- Ti2SnO6 (P-31m, trigonal): a fit to the RPA's screening (on r2SCAN's bands) range-separation parameter μ 1.45 Å⁻¹
- La12Cu5Si3BSe12S16 (P1, triclinic): rev-vdW-DF2 cell volume per atom 23 Å³/atom
- Zr2TiIn (C2/m, monoclinic): DFT (r2SCAN) net magnetic moment μ 0.0 Bohr magnetons per atom
- SnBrI (Pnma, orthorhombic), +1.5% biaxial strain in the (001) plane: rVV10 reciprocal of the direction-averaged inverse hole effective mass 0.556 mₑ, strain energy 1.196 meV per atom, average in-plane stress (σxx + σyy)/2 (tensile > 0) 0.359 GPa
- chalcopyrite CdSiAs2: r2SCAN+SOC equilibrium electron-hole pair density of the undoped crystal at 600 K 2.4e+14 cm^-3, equilibrium electron-hole pair density of the undoped crystal at 900 K 2.1e+16 cm^-3
- Sr2CuAg2 (C2/m): DFT (r2SCAN) R(450 nm) 58 %, R(550 nm) 60 %, R(633 nm) 60 %, R(650 nm) 62 %
- YCo2Ga (Pmma, orthorhombic): DFT (r2SCAN) N_4d(EF) of Y in states/(eV·Y atom) 0.49, N_3d(EF) of Co in states/(eV·Co atom) 0.74, N_4s(EF) of Ga in states/(eV·Ga atom) 0.040, N_4p(EF) of Ga in states/(eV·Ga atom) 0.30
- YH3 (P63cm): DFT (r2SCAN) B0 81 GPa [measured: YH3 (P-3c1): bulk modulus 77.5 GPa]
- amorphous C42H29Si29 at 2.321 g/cm³: r2SCAN+rVV10 (remark: a learned potential made the glass) harmonic vibrational heat capacity per unit mass at 500 K 1.23 J/(g K), harmonic vibrational heat capacity per unit mass at 600 K 1.34 J/(g K)
- LaInS3 (P21/m, monoclinic): r2SCAN+rVV10 constant-volume specific heat capacity at 298 K 0.331 J/(g K)
- P63/mmc V2AlC(0001) on I41/a SrAu2O4(110): r2SCAN+rVV10 shortest nearest-neighbour distance across the interface 1.92 Å, interface dipole -0.15 eV
- 2H-MoS2 (P63/mmc, hexagonal), Cl_S-W_Mo associate: DFT (r2SCAN) charge-state transition level (+/0) referenced to the VBM 0.71 eV
- HfZrPtS6 (P3m1, trigonal), +2.25% biaxial strain in the (0001) plane: DFT (LDA) strain energy 11.69 meV per atom, average in-plane stress (σxx + σyy)/2 (tensile > 0) 4.155 GPa
- Rb3CeF7 (Cm, monoclinic): DFT (r2SCAN) formation energy from the elements -3.5 eV/atom
- NaTb(SO4)2·H2O (P3121): DFT (r2SCAN) (remark: 4f levels left out) convex hull distance ΔE_hull 0.0 meV per atom, ρ 3.79 g/cm³
- TaSn2Se6, Se_Sn⁰ in a sheet, 27-atom cell: DFT (r2SCAN) D(E) averaged from about 0.4 eV below to about 0.4 eV above EF 0.277 states/eV per atom
- CuInTeS (Cc, monoclinic): DFT (r2SCAN) temperature derivative of the energy gap at 300 K -0.19 meV/K, band gap ZPR -42 meV, vibrational correction to the energy gap at 300 K including zero-point motion -80 meV, temperature-induced bandgap shift from 0 K to 300 K -38 meV, average high-frequency dielectric constant ε∞ 10.60
- Na4SrGe2Se6 (C2, monoclinic): hybrid DFT (HSE06) theoretical minimum vertical gap between the valence and conduction bands 3.27 eV, theoretical E_gap with SO coupling 3.05 eV
- La2OS2 (P21/c, monoclinic), hole-type charge carriers: HSE06+SOC maximum PF/τ at 300 K 8.4 ×10¹⁰ W/(m K² s), maximum PF/τ at 600 K 14 ×10¹⁰ W/(m K² s), maximum PF/τ at 900 K 18 ×10¹⁰ W/(m K² s)
- NaCrF6 (Pnma): r2SCAN+U root mean square displacement (RMSD) of Na along the crystallographic a axis at 298 K 0.146 Å, root-mean-square displacement of sodium atoms along b at 298 K 0.138 Å, 298 K rms displacement ⟨u_c²⟩^(1/2) of sodium atoms 0.153 Å, root mean square displacement (RMSD) of Cr along the crystallographic a axis at 298 K 0.121 Å, root-mean-square displacement of chromium atoms along b at 298 K 0.130 Å, 298 K rms displacement ⟨u_c²⟩^(1/2) of chromium atoms 0.124 Å
- interface between a-HfSiO4 and Si3Ge: r2SCAN with hybrid band edges (remark: a learned potential made the glass; this method failed its lab check) conduction-band offset ΔEc (barrier for electrons) 2.419 eV, valence-band offset ΔEv (barrier for holes) 4.226 eV
- FePb2 (I4/mcm, tetragonal): HISS net magnetic moment μ 1.0 Bohr magnetons per atom
- K3Cu3P2 (R-3m, rhombohedral): r2SCAN+SOC (remark: The undoped crystal's own electrons and holes change the coefficient by 10 μV/K or more up to 10¹⁸ per cm³ at 900 K, and the second set's often at heavier doping and lower temperature too. Those values hang on the gap, and on giving electrons and holes the same relaxation time. r2SCAN usually makes a gap too narrow. HSE06 gives these bands a gap of 2.08 eV) Seebeck coefficient S of the undoped material at 900 K -604 μV/K
- C12H12BN8Tl (P-1): r2SCAN+rVV10 VB1–VB2 splitting 0.00 eV
- Ca3V2O8 (201) covered by Al (111): r2SCAN+rVV10 shortest nearest-neighbour distance across the interface 1.86 Å, interface dipole 0.689 eV
- Ba2GeO4 (Pnma, orthorhombic), at 300 K: DFT (r2SCAN) ω at 50% κph accumulation 36 cm-1, ω at 90% κph accumulation 130 cm-1
- In2Al3N5 (I-4m2, tetragonal), on the lattice of In2Ga3N5: hybrid DFT (HSE06) theoretical band gap 2.0 eV
- Sc6InS4 (Cmcm): DFT (r2SCAN) Sc 3d orbital occupancy per atom 1.9, Sc 3d-band center vs. EF (occupied states) -2.74 eV, In 5s orbital occupancy per atom 1.3, In 5s-band center vs. EF (occupied states) -5.78 eV, In 5p orbital occupancy per atom 2.8, In 5p-band center vs. EF (occupied states) -1.79 eV
- CaTi(BO3)2 (R-3, rhombohedral), hole-type charge carriers: r2SCAN+SOC thermoelectric power (TEP) at 300 K with doping of 1e+18 per cubic centimetre 696 μV/K, thermoelectric power (TEP) at 300 K with doping of 1e+19 per cubic centimetre 498 μV/K, thermoelectric power (TEP) at 300 K with doping of 1e+20 per cubic centimetre 304 μV/K, thermoelectric power (TEP) at 300 K with doping of 1e+21 per cubic centimetre 138 μV/K
- NbMoB(010) slab (Cmcm, orthorhombic): DFT (r2SCAN) γ_surf 3.5 J/m2
- NbSe2Br2 (C2/m, monoclinic), ultrathin sheet, 1 layer: DFT (LDA) theoretical band gap 1.2 eV
- Sr2Pd3AgZn4 (P-4m2, tetragonal): DFT (r2SCAN) avg. Bader charge (Sr) 1.42 e, avg. Bader charge (Pd) -0.92 e, avg. Bader charge (Ag) -0.44 e, avg. Bader charge (Zn) 0.09 e